Simulation summary

When RbKAgP (space group No. 40) is calculated with DFT-r2SCAN (remark: doubtful: two programs disagree under PBEsol), the hole mass (harmonic mean over directions) is 2.423 m_e.